Simulation summary

We ran a search for hops corrected in HSE06 (with a learned potential, which alone relaxed some or all structures) on Ba8Hf3Ta4O24 [Cmmm] (ion: Cu, by: interstitial, directions: 1) and found that its lowest barrier to long-range interstitial Cu migration with the HSE06 hybrid functional is 3.82 eV.
We ran HSE06 (on a learned potential's structures, which DFT didn't relax again where its forces were small, with any size correction from that potential's own relaxations, and in HSE06's lattice) on Zn3(AsO4)2 [Cmce] (ion: Cu, by: interstitial, directions: 1) (remark: here with no correction for the supercell's size) and found that its lowest barrier to long-range interstitial Cu migration with the HSE06 hybrid functional is 1.01 eV.